DFT (PBEsol) gives Mo3Tc4Ge in Im-3m a unit cell volume of 231.4 Å³ and a number of formula units Z of 2.

DFT (PBEsol) gives BaHAt in P4/nmm a unit-cell volume (6 atoms) of 173.4 Å³.

r²SCAN+U gives BaTi8O16 in I-4 a conventional cell volume (100 atoms) of 1226 Å³.

DFT (r2SCAN) predicts that Mg2Pd5Pt in Pbam has a unit cell volume (Z = 2) of 243.0 Å³.

DFT (r2SCAN) gives In5P3S3 in Pmm2 a unit cell volume (11 atoms) of 294.4 Å³.

DFT (r2SCAN) gives ordered Hf0.25Ti0.75O2 in Immm a unit cell volume (24 atoms) of 262.5 Å³.

DFT (PBE) predicts that ScTa2B6 in P6/mmm has a volume of the unit cell (Z = 1) of 84.60 Å³.

DFT (r2SCAN) predicts that V8Au in I4/mmm has a volume of the conventional unit cell (18 atoms) of 246.4 Å³.

EAM (force field) predicts that TiTaAg2 in P-6m2 has a unit-cell volume of 70.94 Å³ and a number of atoms in the cell of 4.

MACE-MPA-0 (machine-learned potential) predicts that HfMo3N4 in P2/m has a unit cell volume of 84.69 Å³, a number of formula units Z of 1 and a volume per atom of 10.59 Å³.

SG4 gives CaIrGa3 in I4mm a cell volume V (10 atoms) of 189.8 Å³.

DFT (PBEsol) gives Ca2Ti2S5O in Fmm2 a cell volume V (Z = 4) of 721.7 Å³ and a volume per atom of 18.04 Å³.